We ran r2SCAN on monoclinic VTi5C5 (C2/m) and found that its phonon-limited resistivity at 300 K is 32.8 μΩ cm.
When Ta2O5(100) (C2/c) on AlF3(0001) (R-3c) is calculated with r²SCAN+rVV10 with HSE06 band edges, the valence offset (film less substrate) is 3.67 eV and the conduction offset (film less substrate) is -2.39 eV.